Computed values

In5AlAs6 [P31m] by r²SCAN+D3(BJ) → conventional cell volume (12 atoms) 324.4 Å³
Nb2Rh2InSb [I-42d] by PBEsol → unit cell volume 459.5 Å³, number of atoms in the cell 24
MgFeAs2O7 [C2] by PBE+U → conventional cell volume 274.8 Å³, number of formula units Z 2
In2Ag5AuO4 [Pm] by PBE → unit cell volume 240.8 Å³, number of atoms in the cell 12, volume per atom 20.07 Å³
Sc3Ni6Bi2Sb3 [Pmmn, orthorhombic] by PBE → unit cell volume (28 atoms) 508.5 Å³
GeSi2 [Cm] by GFN1-xTB (tight binding) → volume of the conventional unit cell (Z = 8) 545.3 Å³
Ti3W5Cu6 [P4mm, tetragonal] by PBE → volume of the conventional unit cell (Z = 1) 203.1 Å³
RuCu2 [P-3m1, trigonal] by HISS → unit cell volume (3 atoms) 37.36 Å³, volume per atom 12.45 Å³
Li4SiS4 [Pnma, orthorhombic] by r2SCAN → volume of the unit cell 656.6 Å³, number of atoms in the cell 36
BaSr3Cl8 [Pm-3m, cubic] by PBEsol → unit cell volume 342.4 Å³, number of atoms in the cell 12
Cu3Au3Ta2Te8 [R3m, rhombohedral] by r2SCAN → unit cell volume (hexagonal axes) 1377 Å³, number of formula units Z 3
Ag5LiF6 [P-3m1, trigonal] by PBE → unit-cell volume (Z = 1) 165.9 Å³